{"formula": "cubic PbTiO3", "sg": "Pm-3m", "xc": "GGA-PBEsol", "cell volume V [Å³]": 60.44, "number of atoms in the cell": 5}
{"formula": "Zn2HfTiN4", "sg": "Pmn21", "xc": "HSE06+D3", "volume of the unit cell [Å³]": 177.1, "number of formula units Z": 2, "volume per atom [Å³]": 11.07}